First-principles data

Formula & Space group & System & Functional & Remark & Result \\
\hline
cubic AgCu₄Bi intermetallic & F-43m & - & r2SCAN+rVV10 & doubtful & average DOS within approximately ±0.4 eV of the Fermi level 0.216 states/eV per atom \\
VSi5C6 & P3m1 & - & PBEsol+SOC & - & average DOS within approximately ±0.4 eV of the Fermi level 0.189 states/eV per atom; max. atomic spin moment ms 0.609 μB; largest orbital moment magnitude on any atom 0.013 μB \\
cubic TaIrCu₄ intermetallic & F-43m & - & MS-PBEl & - & average DOS within approximately ±0.4 eV of the Fermi level 0.354 states/eV per atom \\
rhombohedral LaTiO₃ (lanthanum titanium oxide) & R-3c & Cl(O) center, on 1 of 18 sublattice sites & PBEsol & - & average DOS within approximately ±0.4 eV of the Fermi level 0.528 states/eV per atom \\